Simulation summary

Hf2Zr4Ti (C2/m) was studied in DFT (r2SCAN), where its (ρλ)_max (worst transport axis) equals 13.7 ×10⁻¹⁶ Ω m².
Within DFT (r2SCAN), Zr2Ti4Cu3N3 (C2/c) is found to have a (ρλ)_max (worst transport axis) of 29.1 ×10⁻¹⁶ Ω m².
Ca2CoRhSn4 (Amm2) was studied in DFT (r2SCAN), where its (ρλ)_max (worst transport axis) equals 26.9 ×10⁻¹⁶ Ω m².
La2Pd2SbP (P-6m2) was studied in DFT (r2SCAN), where its (ρλ)_max (worst transport axis) equals 375 ×10⁻¹⁶ Ω m².
Cr2RhB2 (Immm) was studied in DFT (r2SCAN), where its (ρλ)_max (worst transport axis) equals 24.3 ×10⁻¹⁶ Ω m².
BaRhS2 (Cmcm) was studied in r2SCAN+rVV10, where its (ρλ)_max (worst transport axis) equals 119 ×10⁻¹⁶ Ω m² and its charge-current spin polarization Pj equals -4 %.
La2NiPt3In2 (P3m1) was studied in DFT (r2SCAN), where its (ρλ)_max (worst transport axis) equals 28.3 ×10⁻¹⁶ Ω m².
Within r2SCAN+rVV10, LiTl4Np3Te8 (R-3m) is found to have a (ρλ)_max (worst transport axis) of 78.8 ×10⁻¹⁶ Ω m² and a charge-current spin polarization Pj of 56 %.
Ni4IrPt5 (P4/mmm) was studied in DFT (r2SCAN), where its (ρλ)_max (worst transport axis) equals 10.3 ×10⁻¹⁶ Ω m² and its charge-current spin polarization Pj equals -9 %.
Within DFT (r2SCAN), Hf5Ru6Sn (Immm) is found to have a (ρλ)_max (worst transport axis) of 187 ×10⁻¹⁶ Ω m².
Within DFT (r2SCAN), MgZrCu3 (Cmcm) is found to have a (ρλ)_max (worst transport axis) of 16.8 ×10⁻¹⁶ Ω m².
Sc6AuC4 (Cmcm) was studied in DFT (r2SCAN), where its (ρλ)_max (worst transport axis) equals 112 ×10⁻¹⁶ Ω m².